First-principles data

[PBEsol] AlRuPdIn (F-43m): unit cell volume (Z = 4) = 241.9 Å³